Compound & Symmetry & Method & Result \\
\hline
Sr2Pd9Sn4 & P-3m1, no. 164 & r2SCAN & conventional cell volume 306.3 Å³; number of formula units Z 1 \\
TiNb2Mo9 & Immm, no. 71 & HSE06 & cell volume V 377.6 Å³; number of formula units Z 2; volume per atom 15.73 Å³ \\
Zn2GaMg & Pmma, no. 51 & r2SCAN & volume of the conventional unit cell (Z = 2) 131.1 Å³ \\
V2MoP3 & R32, no. 155 & PET-OMAD-S (machine-learned potential) & unit cell volume (hexagonal axes, Z = 3) 239.4 Å³ \\
RaBaSe2 & R-3m, no. 166 & PET-MAD-S 1.6 (machine-learned potential) & cell volume V (hexagonal axes, 12 atoms) 458.9 Å³ \\
Ru3PdIn4 & Im-3m & r2SCAN+rVV10 & cell volume V 262.4 Å³; number of atoms in the cell 16; volume per atom 16.40 Å³ \\
Cr3Rh2O12 & P21/c & r2SCAN+U & unit cell volume (Z = 4) 941.1 Å³; volume per atom 13.84 Å³ \\
Li4MgPbO4 & C2/m, no. 12 & MACE-MPA-0 (machine-learned potential) & unit cell volume 242.9 Å³; number of atoms in the cell 20 \\
CuPdZr2F11 & C2/m, no. 12 & r2SCAN & volume of the conventional unit cell (30 atoms) 441.9 Å³ \\
C12Cl8N4S2 & C2/m, no. 12 & rVV10 & volume of the unit cell 854.0 Å³; number of atoms in the cell 52 \\
Y2C electride & - & BEEF-vdW & volume of the conventional unit cell (hexagonal axes, Z = 3) 206.2 Å³ \\
HfNbCSb & P63mc, no. 186 & BEEF-vdW & cell volume V (Z = 2) 134.1 Å³ \\
MoVP2 & Imm2, no. 44 & PBE & volume of the conventional unit cell (Z = 2) 112.0 Å³ \\
Ba3PuO6 & P21/c & r2SCAN & cell volume V (20 atoms) 364.8 Å³ \\
Au4Pb2As2PSb & Cm, no. 8 & PBE & volume of the conventional unit cell 525.1 Å³; number of formula units Z 2 \\
Pt3TeSe5 & P31m, no. 157 & PBEsol & unit cell volume 186.3 Å³; number of formula units Z 1 \\
Nb2Se & C2/m, no. 12 & r2SCAN & volume of the unit cell 450.5 Å³; number of formula units Z 8 \\
Pt2Si3 & P63/mmc, no. 194 & PBE & unit cell volume 162.4 Å³; number of formula units Z 2 \\
PdCoNiAuIn6 & Pm, no. 6 & r2SCAN & volume of the unit cell 193.1 Å³; number of atoms in the cell 10 \\
Ge2Si3C3Sn2 & R3m, no. 160 & PBE & unit cell volume (hexagonal axes) 515.1 Å³; number of atoms in the cell 30 \\
SrScO2F & Cmcm, no. 63 & r2SCAN+rVV10 & unit-cell volume (Z = 4) 264.8 Å³ \\
RuIrO5 & P21/c & r2SCAN+rVV10 & unit-cell volume 293.2 Å³; number of formula units Z 4 \\
SrCaSnZrO6 & F-43m, no. 216 & PBE & unit cell volume (Z = 4) 558.4 Å³; volume per atom 13.96 Å³ \\
LaMgGeH & P4/nmm & HSE06 & unit cell volume 151.0 Å³; number of atoms in the cell 8 \\
CSe2 & Pbcn, no. 60 & HSE06+D3 & unit-cell volume 408.3 Å³; number of formula units Z 4 \\
Ga2AlB3 & P-1, no. 2 & r2SCAN & unit-cell volume (72 atoms) 859.0 Å³ \\
GdVO4 & P4/nbm, no. 125 & r2SCAN & cell volume (12 atoms) 144.9 Å³ \\
Sm2Mo3O12 & C2/c, no. 15 & r2SCAN & conventional cell volume (Z = 4) 950.6 Å³ \\
Sc2PS & R-3m & r2SCAN+rVV10 & unit cell volume (hexagonal axes, Z = 3) 217.8 Å³ \\
YPt2Ge2 & P4/nmm, no. 129 & PET-OMat-S (machine-learned potential) & conventional cell volume 187.4 Å³; number of atoms in the cell 10 \\
ZrSiN & P4/nmm & r2SCAN & cell volume V (Z = 2) 82.56 Å³ \\
NbWMoSe6 & Cm, no. 8 & GFN1-xTB (tight binding) & volume of the conventional unit cell (18 atoms) 330.8 Å³ \\